Simulation summary

Co2Ni7Pt2 (C2/m) | r²SCAN + spin-orbit coupling | theoretical (BH)_max: 158 kJ/m³ | spin magnetisation: 0.89 T